Simulation summary

Formula; Symmetry; Case; Theory; Cell volume per atom [Å³ per atom]
monoclinic Ba2V2O7; C2/c, No. 15; -; LAK; 16.5
rhombohedral Sr4Te3; R-3m, No. 166; uniaxial strain ∥ [11-20]: -1%; DFT-PBEsol; 39.3
orthorhombic ordered Sn0.1Ge0.3Si0.6; Imm2, No. 44; -3% biaxial strain parallel to (100); hybrid DFT (HSE06); 21.2
monoclinic CsRbAg6Se4; Cm, No. 8; -; DFT (r2SCAN); 25.9